When La2NiIr3Ga4 [P-4m2] is calculated with r2SCAN, the mean Bader atomic volume of lanthanum is 20.7 Å3, the mean Bader atomic volume of nickel is 15.1 Å3, the mean Bader atomic volume of iridium is 24.4 Å3 and the mean Bader atomic volume of gallium is 14.1 Å3.
We ran r2SCAN+rVV10 on Cs5SbS4Br2 [Amm2, orthorhombic] and found that its mean Bader atomic volume of cesium is 39.6 Å3, its mean Bader atomic volume of antimony is 19.4 Å3, its mean Bader atomic volume of sulfur is 39.4 Å3 and its mean Bader atomic volume of bromine is 44.8 Å3.
We ran r2SCAN on Sr2RhCu3Ga4 [P-4m2] and found that its mean Bader atomic volume of strontium is 18.2 Å3, its mean Bader atomic volume of rhodium is 22.1 Å3, its mean Bader atomic volume of copper is 18.0 Å3 and its mean Bader atomic volume of gallium is 18.8 Å3.
When Pd3Ir [I4/mmm, tetragonal] is calculated with r2SCAN, the mean Bader atomic volume of iridium is 16.4 Å3 and the mean Bader atomic volume of palladium is 14.1 Å3.
When BaPdAl [P213] is calculated with r2SCAN, the mean Bader atomic volume of barium is 29.4 Å3, the mean Bader atomic volume of palladium is 36.7 Å3 and the mean Bader atomic volume of aluminum is 17.1 Å3.
When Ni21Zn2B20 [I4/mmm] is calculated with r2SCAN, the mean Bader atomic volume of nickel is 9.7 Å3, the mean Bader atomic volume of zinc is 11.7 Å3 and the mean Bader atomic volume of boron is 6.7 Å3.
We ran r2SCAN on Zr10Sn7 [P-31m] and found that its mean Bader atomic volume of zirconium is 17.7 Å3 and its mean Bader atomic volume of tin is 29.9 Å3.
We ran r2SCAN on LuVO4 [Cmcm] and found that its mean Bader atomic volume of lutetium is 12.1 Å3, its mean Bader atomic volume of vanadium is 7.6 Å3 and its mean Bader atomic volume of oxygen is 16.5 Å3.
We ran r2SCAN on Cd4Ca [Immm, orthorhombic] and found that its mean Bader atomic volume of calcium is 15.6 Å3 and its mean Bader atomic volume of cadmium is 26.2 Å3.
We ran r2SCAN on SrAgZn [P-6m2] and found that its mean Bader atomic volume of strontium is 20.8 Å3, its mean Bader atomic volume of silver is 31.3 Å3 and its mean Bader atomic volume of zinc is 25.7 Å3.
We ran r2SCAN on Ga5Pd2Mg5 [C2/m, monoclinic] and found that its mean Bader atomic volume of magnesium is 6.8 Å3, its mean Bader atomic volume of palladium is 26.3 Å3 and its mean Bader atomic volume of gallium is 25.9 Å3.
We ran r2SCAN on Zr6PtGe2 [P-62m] and found that its mean Bader atomic volume of zirconium is 17.3 Å3, its mean Bader atomic volume of platinum is 27.6 Å3 and its mean Bader atomic volume of germanium is 26.0 Å3.
When Cu3Pt12Co [P4/mmm, tetragonal] is calculated with r2SCAN, the mean Bader atomic volume of cobalt is 9.6 Å3, the mean Bader atomic volume of platinum is 16.0 Å3 and the mean Bader atomic volume of copper is 9.9 Å3.
We ran r2SCAN on Co2TaYSb2 [Pmn21, orthorhombic] and found that its mean Bader atomic volume of yttrium is 15.0 Å3, its mean Bader atomic volume of tantalum is 15.8 Å3, its mean Bader atomic volume of cobalt is 15.6 Å3 and its mean Bader atomic volume of antimony is 25.9 Å3.
We ran r2SCAN on Ga2AgCa [Pnma, orthorhombic] and found that its mean Bader atomic volume of calcium is 13.8 Å3, its mean Bader atomic volume of silver is 23.3 Å3 and its mean Bader atomic volume of gallium is 21.0 Å3.
When Ba2CsAt5 [Immm, orthorhombic] is calculated with r2SCAN+rVV10, the mean Bader atomic volume of cesium is 44.8 Å3, the mean Bader atomic volume of barium is 29.7 Å3 and the mean Bader atomic volume of astatine is 60.2 Å3.
When Fe2Sr3Ge3O12 [Ia-3d, cubic] is calculated with r2SCAN+U, the mean Bader atomic volume of strontium is 15.4 Å3, the mean Bader atomic volume of iron is 7.8 Å3, the mean Bader atomic volume of germanium is 8.1 Å3 and the mean Bader atomic volume of oxygen is 13.9 Å3.
When In2Pd9Sc [P4/mmm, tetragonal] is calculated with r2SCAN, the mean Bader atomic volume of scandium is 9.8 Å3, the mean Bader atomic volume of palladium is 16.8 Å3 and the mean Bader atomic volume of indium is 14.6 Å3.
When Na2PbO6H6 [R-3, rhombohedral] is calculated with r2SCAN+rVV10, the mean Bader atomic volume of sodium is 8.0 Å3, the mean Bader atomic volume of lead is 14.0 Å3, the mean Bader atomic volume of oxygen is 16.5 Å3 and the mean Bader atomic volume of hydrogen is 2.4 Å3.
When 3R-zirconium dichloride is calculated with r2SCAN+rVV10, the mean Bader atomic volume of zirconium is 15.5 Å3 and the mean Bader atomic volume of chlorine is 24.4 Å3.
We ran r2SCAN on Sc5As4P [I4/m, tetragonal] and found that its mean Bader atomic volume of scandium is 10.9 Å3, its mean Bader atomic volume of arsenic is 29.6 Å3 and its mean Bader atomic volume of phosphorus is 28.4 Å3.
We ran r2SCAN on ZnNb4C2 [Cmcm, orthorhombic] and found that its mean Bader atomic volume of niobium is 14.0 Å3, its mean Bader atomic volume of zinc is 17.5 Å3 and its mean Bader atomic volume of carbon is 11.9 Å3.
We ran r2SCAN on AlNi2Sc3 [P4/mmm, tetragonal] and found that its mean Bader atomic volume of scandium is 11.4 Å3, its mean Bader atomic volume of nickel is 21.1 Å3 and its mean Bader atomic volume of aluminum is 25.1 Å3.
When GaTeSe2 [P1, triclinic] is calculated with r2SCAN+rVV10, the mean Bader atomic volume of gallium is 14.6 Å3, the mean Bader atomic volume of tellurium is 39.1 Å3 and the mean Bader atomic volume of selenium is 32.3 Å3.